cubic NiIr₂S₄ (space group Fd3̄m, cubic) | hybrid DFT (HSE06) | calculated smallest direct gap: 0.79 eV
monoclinic Cr₂P₃O₁₀ (space group P2₁/m, monoclinic) | hybrid DFT (HSE06) | calculated smallest direct gap: 0.32 eV
Tl3PrY2Se6 (space group C2/m) | hybrid DFT (HSE06) (remark: 4f levels left out) | calculated smallest direct gap: 2.18 eV | calculated Eg^SOC: 1.69 eV | calculated Eg^dir (with SOC): 2.02 eV
monoclinic Tl₂SnS₃ (space group C2/m, monoclinic) | HSEsol | calculated smallest direct gap: 1.43 eV [experimental value: band gap = 1.44 eV (monoclinic)]
rhombohedral YBiSe₃ (space group R3m, rhombohedral) | HSE06+D3 | calculated smallest direct gap: 1.42 eV | calculated Eg^SOC: 0.56 eV | crystallographic density Dx: 6.60 g cm⁻³ | energy above the convex hull of competing phases: 59 meV/atom
orthorhombic ZnCrTiS₄ (space group Imma, orthorhombic) | hybrid DFT (HSE06) | calculated smallest direct gap: 1.72 eV
triclinic Mg₂Co₃O₈ (space group P1̄, triclinic) | hybrid DFT (HSE06) | calculated smallest direct gap: 2.55 eV
monoclinic Cs₂Sr₂NpO₆ (space group C2/m, monoclinic) | DFT (r2SCAN) | calculated smallest direct gap: 2.23 eV | calculated Eg^SOC: 1.91 eV
trigonal Ac₂SeSF₂ (space group P3̄m1, trigonal) | DFT (r2SCAN) | calculated smallest direct gap: 2.70 eV | calculated Eg^SOC: 2.57 eV
NaLi2AsF6 (space group R3) | hybrid DFT (HSE06) | calculated smallest direct gap: 6.89 eV | calculated Eg^SOC: 6.81 eV
monoclinic InGaCrF₆ (space group C2, monoclinic) | r2SCAN+U | calculated smallest direct gap: 2.23 eV
Cs2KMnCl6 (space group I4/mmm) | hybrid DFT (HSE06) | calculated smallest direct gap: 1.71 eV
C14H26N4O8S (space group P1) | r2SCAN+rVV10 | calculated smallest direct gap: 5.02 eV
orthorhombic Ca₂Mn₂N₃H (space group Cmcm, orthorhombic) | hybrid DFT (HSE06) | calculated smallest direct gap: 1.63 eV
orthorhombic Ba₂HOI (space group Cmme, orthorhombic) | hybrid DFT (HSE06) | calculated smallest direct gap: 4.63 eV
triclinic Rb₂CeCuCl₈ (space group P1̄, triclinic) | hybrid DFT (HSE06) | calculated smallest direct gap: 2.53 eV
TbP5O14 (space group P21/c) | hybrid DFT (HSE06) (remark: 4f levels left out) | calculated smallest direct gap: 7.53 eV
monoclinic K₂PrErS₄ (space group P2/m, monoclinic) | r2SCAN+rVV10 (remark: 4f levels left out) | calculated smallest direct gap: 2.52 eV
rhombohedral Sr₂TeSe (space group R3̄m, rhombohedral) | hybrid DFT (HSE06) | calculated smallest direct gap: 3.21 eV | calculated Eg^SOC: 2.25 eV | calculated Eg^dir (with SOC): 3.07 eV
α-KHoW₂O₈ | GW (G0W0@r2SCAN) (remark: 4f levels left out) | calculated smallest direct gap: 5.80 eV | VBM quasiparticle weight Z: 0.76 | spectral weight of the quasiparticle peak at the CBM: 0.80 | calculated Eg^SOC: 5.73 eV | calculated Eg^dir (with SOC): 5.75 eV
SnSe₁₋ₓTeₓ (x = 0.75) (space group Pnma, orthorhombic), statistically disordered mixed crystal | hybrid DFT (HSE06) | calculated smallest direct gap: 1.12 eV
tetragonal Al₂Se₂S (space group I4₁md, tetragonal) | hybrid DFT (HSE06) | calculated smallest direct gap: 3.50 eV | calculated Eg^SOC: 3.46 eV
ilmenite-type CuVO₃ (space group R3̄, rhombohedral) | DFT (r2SCAN) | calculated smallest direct gap: 0.75 eV
triclinic Ca₅Mo₂N₇ (space group P1̄, triclinic) | DFT (r2SCAN) | calculated smallest direct gap: 1.48 eV